[PBEsol rigid separation] WC gate on 2.6-nm-thick HfO2 and 0.4-nm-thick SiO2 with a capping plane containing 1 Y and an oxygen plane containing 2 N: interfacial work of separation = 6.93 J m⁻²
[optB86b-vdW] AuCl (I41/amd): computed band gap = 1.57 eV
[GGA-PBE] D022 VAl3, 3 GPa: computed band gap = 0.00 eV
[r²SCAN+U] RbV2F6 (Imma): density ρ = 3.54 g/cm3, signed distance to the hull of all other phases (positive above) = -10 meV/atom, electronic density of states at the Fermi level N(EF) = 0.18 per eV per atom
[r²SCAN] Ca2CdAs2 (Cmc2_1): density ρ = 4.46 g/cm3, signed distance to the hull of all other phases (positive above) = -54 meV/atom, cohesive energy = 3.32 eV/atom
[DFT-LDA] SnSb2Te4 (R-3m), nanosheet, 2 ML: cleavage energy = 0.32 J m⁻²
[vdW-DF-C09] Tl (P6_3/mmc): D(E) averaged from about 0.2 eV below to about 0.2 eV above EF = 0.413 states/eV per atom, mean magnitude of the group velocity on the Fermi surface = 11.45 10⁵ m/s
[GGA-PBEsol] Mg2Ni3B (R-3m): density ρ = 5.704 g/cm3, average nearest-neighbor distance = 2.309 Å, a-axis length = 4.824 Å, c = 10.21 Å, average nearest-neighbor distance at the 6-coordinate B site = 2.198 Å
[r²SCAN] Y2NiC2 (I4/mmm): max. atomic moment = 0.77 μB, saturation magnetic polarisation Js = 0.00 T, absolute value of the spin polarization at EF = 0.0 %, lowest energy among non-FM spin configurations, referenced to FM = -69 meV per magnetic atom
[MACE-MPA-0+D3(BJ) (machine-learned potential)] In2TeSe (R3m), nanosheet, 3 ML: cleavage energy = 0.31 J m⁻²
[GGA-PBE] Li3Ga8 (Immm): volume = 19.0 A^3/atom
[LDA against the same structure] γ''-NbNi3 (I4/mmm), compare: structure: LDA energy relative to the lower-energy structure reported for its trial = 9 meV/atom